Simulation summary

Crystal & Space group & Functional & Result \\
\hline
Mo3Co3C & Fd-3m & r²SCAN & vibrational free energy at 50 K 45 meV per atom; vibrational free energy at 100 K 42 meV per atom; vibrational free energy at 200 K 28 meV per atom; vibrational free energy at 600 K -111 meV per atom; vibrational free energy at 1000 K -320 meV per atom \\
La2O2(CN2) & P-3m1, No. 164 & r²SCAN & vibrational free energy at 50 K 77 meV per atom; vibrational free energy at 100 K 75 meV per atom; vibrational free energy at 200 K 64 meV per atom; vibrational free energy at 298 K 46 meV per atom; vibrational free energy at 600 K -47 meV per atom; vibrational free energy at 1000 K -224 meV per atom \\
Na2ZnPt2O6 & C2/m, No. 12 & r²SCAN & vibrational free energy at 50 K 64 meV per atom; vibrational free energy at 100 K 63 meV per atom; vibrational free energy at 200 K 53 meV per atom; vibrational free energy at 298 K 37 meV per atom; vibrational free energy at 600 K -51 meV per atom; vibrational free energy at 1000 K -222 meV per atom \\
MgSb2F12 & C2, No. 5 & r2SCAN+rVV10 & vibrational free energy at 50 K 60 meV per atom; vibrational free energy at 100 K 57 meV per atom; vibrational free energy at 200 K 46 meV per atom; vibrational free energy at 298 K 26 meV per atom; vibrational free energy at 600 K -71 meV per atom; vibrational free energy at 1000 K -256 meV per atom \\
NiWO4 & C2/m, No. 12 & r2SCAN+U & vibrational free energy at 50 K 73 meV per atom; vibrational free energy at 100 K 71 meV per atom; vibrational free energy at 200 K 62 meV per atom; vibrational free energy at 298 K 46 meV per atom; vibrational free energy at 600 K -38 meV per atom; vibrational free energy at 1000 K -204 meV per atom \\
Nb2O3 & R-3, No. 148 & r²SCAN & vibrational free energy at 50 K 67 meV per atom; vibrational free energy at 100 K 66 meV per atom; vibrational free energy at 200 K 59 meV per atom; vibrational free energy at 298 K 44 meV per atom; vibrational free energy at 600 K -35 meV per atom; vibrational free energy at 1000 K -197 meV per atom \\
BaCa2Se3 & P-3m1, No. 164 & r2SCAN+rVV10 & vibrational free energy at 50 K 24 meV per atom; vibrational free energy at 100 K 19 meV per atom; vibrational free energy at 200 K -4 meV per atom; vibrational free energy at 298 K -38 meV per atom; vibrational free energy at 600 K -187 meV per atom; vibrational free energy at 1000 K -444 meV per atom \\
MnInCrO4 & Imma, No. 74 & r2SCAN+U & vibrational free energy at 50 K 66 meV per atom; vibrational free energy at 100 K 64 meV per atom; vibrational free energy at 200 K 56 meV per atom; vibrational free energy at 298 K 41 meV per atom; vibrational free energy at 600 K -41 meV per atom; vibrational free energy at 1000 K -207 meV per atom \\
K2B6H6 & Fm-3m & r²SCAN & vibrational free energy at 50 K 160 meV per atom; vibrational free energy at 100 K 158 meV per atom; vibrational free energy at 200 K 150 meV per atom; vibrational free energy at 298 K 138 meV per atom; vibrational free energy at 600 K 79 meV per atom; vibrational free energy at 1000 K -43 meV per atom \\
Zr(HPO4)2 & I41cd & r²SCAN & vibrational free energy at 50 K 125 meV per atom; vibrational free energy at 100 K 124 meV per atom; vibrational free energy at 200 K 115 meV per atom; vibrational free energy at 298 K 101 meV per atom; vibrational free energy at 600 K 30 meV per atom; vibrational free energy at 1000 K -114 meV per atom \\
Cu2GaCrO4 & P-3m1, No. 164 & r2SCAN+U & vibrational free energy at 50 K 67 meV per atom; vibrational free energy at 100 K 66 meV per atom; vibrational free energy at 200 K 56 meV per atom; vibrational free energy at 298 K 40 meV per atom; vibrational free energy at 600 K -47 meV per atom; vibrational free energy at 1000 K -216 meV per atom \\
NdBi2O4Br & P4/mmm & r²SCAN & vibrational free energy at 50 K 45 meV per atom; vibrational free energy at 100 K 41 meV per atom; vibrational free energy at 200 K 25 meV per atom; vibrational free energy at 298 K -1 meV per atom; vibrational free energy at 600 K -120 meV per atom; vibrational free energy at 1000 K -335 meV per atom \\
Ba2LaAlTe5 & Cmc2_1, No. 36 & r2SCAN+rVV10 & vibrational free energy at 50 K 18 meV per atom; vibrational free energy at 100 K 10 meV per atom; vibrational free energy at 200 K -20 meV per atom; vibrational free energy at 298 K -62 meV per atom; vibrational free energy at 600 K -235 meV per atom; vibrational free energy at 1000 K -525 meV per atom \\
6H-BaTcO3 & P63/mmc & r²SCAN & vibrational free energy at 50 K 58 meV per atom; vibrational free energy at 100 K 56 meV per atom; vibrational free energy at 200 K 45 meV per atom; vibrational free energy at 298 K 25 meV per atom; vibrational free energy at 600 K -72 meV per atom; vibrational free energy at 1000 K -257 meV per atom \\
VFeRuAl & F-43m & r²SCAN & vibrational free energy at 50 K 49 meV per atom; vibrational free energy at 100 K 48 meV per atom; vibrational free energy at 200 K 38 meV per atom; vibrational free energy at 298 K 20 meV per atom; vibrational free energy at 600 K -77 meV per atom; vibrational free energy at 1000 K -263 meV per atom \\
MgNi3B2 & P6_422, No. 181 & r²SCAN & vibrational free energy at 50 K 62 meV per atom; vibrational free energy at 100 K 61 meV per atom; vibrational free energy at 200 K 52 meV per atom; vibrational free energy at 298 K 36 meV per atom; vibrational free energy at 600 K -51 meV per atom; vibrational free energy at 1000 K -222 meV per atom \\
CrSnVO6 & P4_2nm, No. 102 & r2SCAN+U & vibrational free energy at 50 K 73 meV per atom; vibrational free energy at 100 K 72 meV per atom; vibrational free energy at 200 K 66 meV per atom; vibrational free energy at 298 K 53 meV per atom; vibrational free energy at 600 K -22 meV per atom; vibrational free energy at 1000 K -177 meV per atom \\
ZnScMo3O8 & Cc, No. 9 & r2SCAN+U & vibrational free energy at 50 K 67 meV per atom; vibrational free energy at 100 K 66 meV per atom; vibrational free energy at 200 K 58 meV per atom; vibrational free energy at 298 K 42 meV per atom; vibrational free energy at 600 K -41 meV per atom; vibrational free energy at 1000 K -206 meV per atom \\
K3Ta3Si2O13 & P-62m & r²SCAN & vibrational free energy at 50 K 72 meV per atom; vibrational free energy at 100 K 70 meV per atom; vibrational free energy at 200 K 59 meV per atom; vibrational free energy at 298 K 41 meV per atom; vibrational free energy at 600 K -49 meV per atom; vibrational free energy at 1000 K -222 meV per atom \\
Heusler Ru2MnGa & - & r²SCAN & vibrational free energy at 50 K 37 meV per atom; vibrational free energy at 100 K 35 meV per atom; vibrational free energy at 200 K 20 meV per atom; vibrational free energy at 298 K -4 meV per atom; vibrational free energy at 600 K -122 meV per atom; vibrational free energy at 1000 K -337 meV per atom \\
FeScIn2O6 & R3, No. 146 & r2SCAN+U & vibrational free energy at 50 K 63 meV per atom; vibrational free energy at 100 K 62 meV per atom; vibrational free energy at 200 K 54 meV per atom; vibrational free energy at 298 K 38 meV per atom; vibrational free energy at 600 K -47 meV per atom; vibrational free energy at 1000 K -216 meV per atom \\
MnGeN2 & Pna21 & r²SCAN & vibrational free energy at 50 K 74 meV per atom; vibrational free energy at 100 K 73 meV per atom; vibrational free energy at 200 K 65 meV per atom; vibrational free energy at 298 K 51 meV per atom; vibrational free energy at 600 K -29 meV per atom; vibrational free energy at 1000 K -188 meV per atom \\
RbNbO3 & P4mm, No. 99 & r²SCAN & vibrational free energy at 50 K 58 meV per atom; vibrational free energy at 100 K 56 meV per atom; vibrational free energy at 200 K 42 meV per atom; vibrational free energy at 298 K 21 meV per atom; vibrational free energy at 600 K -83 meV per atom; vibrational free energy at 1000 K -277 meV per atom \\
Sr2Mn3(HPO4)2(PO4)2 & P2_1/c, No. 14 & r2SCAN+U & vibrational free energy at 50 K 99 meV per atom; vibrational free energy at 100 K 97 meV per atom; vibrational free energy at 200 K 88 meV per atom; vibrational free energy at 298 K 72 meV per atom; vibrational free energy at 600 K -6 meV per atom; vibrational free energy at 1000 K -160 meV per atom \\